{"formula": "La₈Ge₅P", "sg": "I4̄, #82", "xc": "r²SCAN", "remark": "metallic, and in good metals electrons carry most of the heat", "bulk modulus divided by modulus of rigidity": 1.89, "speed of sound (longitudinal) [km/s]": 3.87, "sound velocity vT (shear mode) [km/s]": 2.16, "mean sound speed [km/s]": 2.40, "Debye temperature TD [K]": 233, "minimum lattice contribution to the thermal conductivity [W m⁻¹ K⁻¹]": 0.48}